Calculations on cubic thallium iodide (Fm-3m) with r2SCAN+rVV10 yield a unit cell volume of 336.2 Å³, a number of atoms in the cell of 8 and a volume per atom of 42.02 Å³.
With r2SCAN+SOC, we obtain for RuCu2Al3 (P-3m1) a cell volume of 78.16 Å³, a number of atoms in the cell of 6 and a volume per atom of 13.03 Å³.